Q: What does TASK give for Ca3Mn2O7 in I4/mmm (remark: not the ground state)?
A: The total spin moment is 6.03 μB/formula unit.

Q: What does WC give for Fe6AlSn in P4/mmm?
A: The total spin moment is 11.81 μB/formula unit.